DFT results

Formula  Symmetry  Functional  Electronic DOS at the Fermi energy [per eV per atom]
Ti3Zn2Al2  Immm  DFT (r2SCAN)  0.52
Zr2CoPt  #38  DFT (r2SCAN)  0.68
Pd3Pt2Au2  P-1  DFT (r2SCAN)  1.23
TaIr2Zn  #47  DFT (r2SCAN)  0.41
Sc2RhGeSi  #12  DFT (r2SCAN)  0.48
Sc5NbRu6  #71  DFT (r2SCAN)  0.56
MoCo10B3  #225  DFT (r2SCAN)  0.53
Mg3Rh2Cu3  #47  DFT (r2SCAN)  0.26